DFT results

DFT (PBEsol) gives Ni2P2Zr (I4/mmm) ((100)-plane biaxial strain: +1%) a density of states within about 0.2 eV of the Fermi level of 0.407 states/eV per atom, an energy relative to the unstrained cell of 2.810 meV/atom and a mean in-plane stress, positive in tension of 3.299 GPa.

DFT-LDA gives AgCoInPd (Pmmm) (+3% shear deformation between [001] and [010]) (remark: doubtful: it relaxed to a cell whose proportions differ from the given one's by over 8%) a density of states within about 0.2 eV of the Fermi level of 0.929 states/eV per atom, a mean Fermi velocity of 2.193 10⁵ m/s, a spin polarisation near the Fermi level of -71.27 %, a largest spin moment on one atom of 0.922 μB, an energy relative to the unstrained cell of 2.399 meV/atom and a shear stress of 1.722 GPa.

r2SCAN meta-GGA predicts that La2NiPdSb2 (P-6m2) has a density of states within about 0.2 eV of the Fermi level of 0.416 states/eV per atom.

DFT (PBEsol) predicts that the CeIrO6Sr2(010) surface (P21/c) (8.8 Å thick layer) has a density of states within about 0.2 eV of the Fermi level of 0.355 states/eV per atom, a spin polarisation near the Fermi level of -58.48 % and a largest spin moment on one atom of 0.438 μB.

DFT-LDA predicts that BaPtS (P63/mmc) has a density of states within about 0.2 eV of the Fermi level of 0.150 states/eV per atom.

r²SCAN+rVV10 gives Nb5Mo (Cmmm) a density of states within about 0.2 eV of the Fermi level of 1.204 states/eV per atom.

r²SCAN+rVV10 predicts that NiO (I4/m) has a density of states within about 0.2 eV of the Fermi level of 0.495 states/eV per atom.

r2SCAN meta-GGA predicts that HgO (R3m) (keeping the CdO lattice) has a density of states within about 0.2 eV of the Fermi level of 0.083 states/eV per atom.